Computed values

PBEsol run on In4SbAs3 (#215) finished: cell volume V = 244.3 Å³, number of formula units Z = 1, volume per atom = 30.53 Å³
r²SCAN run on ordered Na3Mg0.5Cd1.5SbO6 (#3) finished: cell volume (24 atoms) = 292.6 Å³, volume per atom = 12.19 Å³
r²SCAN run on MoRh (Cmmm) finished: unit cell volume = 117.4 Å³, number of formula units Z = 4, volume per atom = 14.67 Å³
PET-MAD-S 1.6 (machine-learned potential) run on Pd-Au compound Pd7Au (#12) finished: unit cell volume = 245.1 Å³, number of atoms in the cell = 16, volume per atom = 15.32 Å³
r²SCAN run on IrRhSn4 (P4/mmm) finished: cell volume V (6 atoms) = 128.8 Å³
PBEsol run on silver selenide (Ag2Se) (#224) finished: unit cell volume = 180.9 Å³, number of formula units Z = 2
r²SCAN run on Ga2AlP3 (I-4m2) finished: volume of the unit cell = 246.9 Å³, number of formula units Z = 2
rigid-ion Morse (force field) run on SrFe2O4 (Imma) (remark: doubtful: it relaxed to a cell whose proportions differ from the given one's by over 8%) finished: unit-cell volume = 344.8 Å³, number of formula units Z = 4, volume per atom = 12.31 Å³
HISS run on Au-Al compound Au2Al (#225) finished: cell volume V = 221.0 Å³, number of formula units Z = 4
PET-OMat-S (machine-learned potential) run on tetragonal WO3 (#130) (remark: doubtful) finished: unit cell volume (Z = 4) = 229.4 Å³
r²SCAN run on NaCl-type MoN finished: cell volume (Z = 4) = 81.17 Å³
PBE run on zirconium germanide (ZrGe) (#194) finished: unit cell volume = 86.13 Å³, number of formula units Z = 2, volume per atom = 21.53 Å³
PET-MAD-S 1.6 (machine-learned potential) run on Al5SeP4 (#166) finished: conventional cell volume (hexagonal axes) = 502.8 Å³, number of atoms in the cell = 30
SevenNet-l3i5+D3(BJ) (machine-learned potential) run on MgHgZnS3 (Imm2) finished: unit cell volume = 269.2 Å³, number of formula units Z = 2
r²SCAN run on Cd3S2Se (Cm) finished: conventional cell volume = 638.0 Å³, number of atoms in the cell = 24, volume per atom = 26.58 Å³
LDA run on sodium lanthanum oxide (NaLaO2) (#166) finished: cell volume (hexagonal axes) = 183.6 Å³, number of atoms in the cell = 12
rev-vdW-DF2 run on niobium boride (NbB) (#11) finished: volume of the unit cell (Z = 2) = 45.56 Å³
PET-OMat-S (machine-learned potential) run on yttrium nickel palladium germanide (Y2NiPdGe) (#44) finished: volume of the conventional unit cell (Z = 2) = 196.7 Å³
r2SCAN+D3(BJ) run on tin sulfide (SnS2) (#187) finished: unit cell volume = 76.59 Å³, number of atoms in the cell = 3, volume per atom = 25.53 Å³
B3LYP run on PbB4O7 (Pmn21) finished: volume of the conventional unit cell (24 atoms) = 211.0 Å³
PBE run on LiBaPrTeO6 (#216) finished: cell volume (40 atoms) = 518.6 Å³
r²SCAN run on sodium niobium nitride (NaNbN2) (#166) finished: unit cell volume (hexagonal axes, Z = 3) = 144.0 Å³, volume per atom = 12.00 Å³
r2SCAN+rVV10 run on La3AuO (Cmcm) finished: volume of the unit cell (20 atoms) = 498.2 Å³
HISS run on Sc6NiRu2Ir3 (C2/m) finished: unit cell volume (24 atoms) = 387.9 Å³